First-principles data

strained cells' stresses (r²SCAN) gives orthorhombic In₄S₃ (indium sulfide) (space group Pnnm) (temperature: 300, bands: hse06, carriers: electrons, doping: 19) a longitudinal modulus, as AMSET was given it of 53 GPa.